Simulation summary

Q: What does r2SCAN meta-GGA give for Ca2Au4Zn3Sn (No. 115)?
A: The energy above hull is 49 meV/atom, the cohesive energy is 3.08 eV/atom, the states at Fermi level is 0.41 per eV per atom, the unenhanced Sommerfeld coefficient is 9.8 mJ/(mol K²), the density is 9.39 g/cm³ and the formation energy with spin-orbit coupling is -0.535 eV/atom.